Computed values

tetragonal Zr3TaWTc3C4 (space group P4mm, no. 99) | a learned potential, on a structure that the potential relaxed and DFT didn't | volume by a learned potential, on a structure that it relaxed and DFT didn't: 13.16 Å³ per atom | formation energy by a learned potential, on a structure that it relaxed and DFT didn't: -0.614 eV per atom | energy above rivals by a learned potential, on a structure that it relaxed and DFT didn't: 51 meV per atom